DFT results

1T-tantalum diselenide by r²SCAN → magnetic moment 0.00 μB per atom
Ac3GaBr3 (space group Pm-3m, #221) by r²SCAN+rVV10 → magnetic moment 0.00 μB per atom
trigonal lanthanum fluoride by r²SCAN → magnetic moment 0.00 μB per atom
Hf3Cl10 (space group P-1, #2) by GGA-PBEsol → magnetic moment 0.00 μB per atom
Li2TlBi3F16 (space group P2, #3) by r²SCAN → magnetic moment 0.00 μB per atom
NbTe2 (niobium ditelluride) (space group C2/m, #12) by vdW-DF3-opt2 → magnetic moment 0.00 μB per atom
SrRhBi3 (space group I4mm, #107) by r²SCAN → magnetic moment 0.00 μB per atom
YGa (space group Cmcm, #63) by GGA-PBE → magnetic moment 0.00 μB per atom